First-principles data

tetragonal Al2Pd3 (No. 139) was studied in r2SCAN, where its worst-axis ρ_0λ equals 15.7 ×10⁻¹⁶ Ω m².

monoclinic AuPdSr2 (No. 11) was studied in r2SCAN, where its worst-axis ρ_0λ equals 37.0 ×10⁻¹⁶ Ω m².

orthorhombic Rh6Ca3Si5 (No. 59) was studied in r2SCAN, where its worst-axis ρ_0λ equals 74.7 ×10⁻¹⁶ Ω m².

Within r2SCAN, orthorhombic Ga3NiLa2 (No. 69) is found to have a worst-axis ρ_0λ of 19.5 ×10⁻¹⁶ Ω m².

Within r2SCAN, monoclinic IrTa (No. 11) is found to have a worst-axis ρ_0λ of 18.0 ×10⁻¹⁶ Ω m².

Within r2SCAN, tetragonal PdIrZr4 (No. 124) is found to have a worst-axis ρ_0λ of 19.9 ×10⁻¹⁶ Ω m².

orthorhombic Ga6Fe2Sc3 (No. 62) was studied in r2SCAN, where its worst-axis ρ_0λ equals 71.8 ×10⁻¹⁶ Ω m².

Within r2SCAN, Ca4PdCu (C2/c) is found to have a worst-axis ρ_0λ of 32.2 ×10⁻¹⁶ Ω m².

Within r2SCAN, orthorhombic Ga5Rh6Hf (No. 65) is found to have a worst-axis ρ_0λ of 34.1 ×10⁻¹⁶ Ω m².

Within r2SCAN, PuHSe (P-6m2) is found to have a worst-axis ρ_0λ of 512 ×10⁻¹⁶ Ω m² and a current spin polarization of 100 %.

tetragonal RuCoBa2O6 (No. 139) was studied in r²SCAN+U, where its worst-axis ρ_0λ equals 66.7 ×10⁻¹⁶ Ω m².

tetragonal InMgY2 (No. 123) was studied in r2SCAN, where its worst-axis ρ_0λ equals 18.1 ×10⁻¹⁶ Ω m².

tetragonal MgSc2H2 (No. 139) was studied in r2SCAN, where its worst-axis ρ_0λ equals 44.1 ×10⁻¹⁶ Ω m².

Within r2SCAN, hexagonal Rh6BaGe3Si (No. 187) is found to have a worst-axis ρ_0λ of 23.8 ×10⁻¹⁶ Ω m².

CoAuGe2 (R-3m) was studied in r2SCAN, where its worst-axis ρ_0λ equals 145 ×10⁻¹⁶ Ω m².

Within r2SCAN, tetragonal Ti3Te (No. 82) is found to have a worst-axis ρ_0λ of 41.0 ×10⁻¹⁶ Ω m² and a current spin polarization of 0.0 %.

Sc9MgIn2 (P4/mmm) was studied in r2SCAN, where its worst-axis ρ_0λ equals 33.2 ×10⁻¹⁶ Ω m² and its current spin polarization equals 18 %.

Within r2SCAN, tetragonal MgGd (No. 123) is found to have a worst-axis ρ_0λ of 28.1 ×10⁻¹⁶ Ω m².

orthorhombic ZnAu5Pd6 (No. 65) was studied in r2SCAN, where its worst-axis ρ_0λ equals 15.0 ×10⁻¹⁶ Ω m².

Within r2SCAN, MgAg2Zn2 (P4/mbm) is found to have a worst-axis ρ_0λ of 17.3 ×10⁻¹⁶ Ω m².

Within r2SCAN, Sr4Mg3Zn (P4/mmm) is found to have a worst-axis ρ_0λ of 17.7 ×10⁻¹⁶ Ω m².